| formula | symmetry | theory | cell volume V [Å³] | number of atoms in the cell |
|---|---|---|---|---|
| BaBe2O3 | Fddd | r²SCAN+rVV10 | 630.2 | 48 |